With r²SCAN, we obtain for CeIrGe (cerium iridium germanide) (space group #62) a magnetic moment at the Ce site of 0.61 μB and a magnetic moment at the Ge site of 0.04 μB.
With r²SCAN, we obtain for triiron silicide (Fe₃Si) (space group #123) a magnetic moment at the Si site of -0.12 μB.
With r²SCAN, we obtain for EuRhH5 (space group P212121) a magnetic moment at the Eu site of 6.60 μB and a magnetic moment at the Rh site of 0.05 μB.
With r²SCAN, we obtain for TaFeCoPt intermetallic (space group #47) a magnetic moment at the Ta site of -0.45 μB, a magnetic moment at the Fe site of 2.31 μB and a magnetic moment at the Co site of 0.55 μB.
With r²SCAN, we obtain for SrMn₃Ge₂ (strontium manganese germanide) (space group #194) a magnetic moment at the Ge site of -0.10 μB.
Calculations on RbCuIrCl₆ (rubidium copper iridium chloride) (space group #5) with r2SCAN+rVV10 yield a magnetic moment at the Cu site of 0.54 μB and a magnetic moment at the Ir site of 0.09 μB.
Calculations on Tl₂Cu₃RhF₁₂ (thallium copper rhodium fluoride) (space group #12) with r²SCAN yield a magnetic moment at the Rh site of 0.39 μB.
Calculations on Ba₂EuB₆O₁₂ (space group #148) with r²SCAN yield a magnetic moment at the Eu site of 6.75 μB.
With r²SCAN, we obtain for Cs₃Ca₂PuO₆ (cesium calcium plutonium oxide) (space group #12) a magnetic moment at the Pu site of 2.88 μB.
Calculations on Na2NpMoO6 (space group P21/c) with r2SCAN+U yield a magnetic moment at the Np site of 1.32 μB and a magnetic moment at the Mo site of 0.99 μB.
Calculations on V₂FePt₈ intermetallic (space group #12) with r²SCAN yield a magnetic moment at the V site of -1.19 μB and a magnetic moment at the Fe site of 3.47 μB.
With r2SCAN+rVV10, we obtain for C₁₀H₁₀CoN₄O₄ (space group #14) a magnetic moment at the Co site of 2.59 μB.